First-principles data

Q: What does r²SCAN+rVV10 with dielectric-dependent hybrid r²SCAN band edges give for SiC(110) (F-43m) grown on cubic GaN(110) (remark: this method missed its lab check)?
A: The conduction band offset ΔEc (positive if lower in GaN) is -0.08 eV.
When the interface of SiC with GaN is measured, the conduction band offset is 0.62 eV (in size, on 6H-SiC, type-II).

Task: estimate the r²SCAN+rVV10 result for InSb(100) grown on CdTe(100), lattice match 2 (remark: this method missed its lab check).
Answer: conduction band offset ΔEc (positive if lower in CdTe) -0.65 eV

Q: What does r²SCAN+rVV10 with HSE06 band edges give for Na2O(111) grown on rhombohedral GeTe(11-20)?
A: The conduction band offset ΔEc (positive if lower in GeTe) is 2.46 eV.

Q: What does r²SCAN+rVV10 give for CuInSe2(110) grown on GaAs(110) (remark: this method missed its lab check)?
A: The conduction band offset ΔEc (positive if lower in GaAs) is -0.81 eV.